{"compound": "MnGeO", "space_group": "P1", "method": "r2SCAN meta-GGA", "first-neighbor distance r(Mn–O) [Å]": 1.88, "first-neighbor distance r(Ge–O) [Å]": 1.93, "first-neighbor distance r(Mn–Ge) [Å]": 2.60}
{"compound": "Cu2Al3", "space_group": "P-3m1", "system": "-1% uniaxial strain along [11-20]", "method": "EAM (force field)", "lowest zone-center optical phonon frequency (negative if imaginary) [cm^-1]": 180.9}
{"compound": "MoV2S6", "space_group": "R-3", "method": "r2SCAN+rVV10", "remark": "without LO-TO splitting", "maximum zone-center phonon frequency (no LO-TO splitting) [cm^-1]": 446}
{"compound": "AlSCl", "space_group": "P21/m", "method": "PBEsol+D3", "atomic volume [Å^3/atom]": 22.3}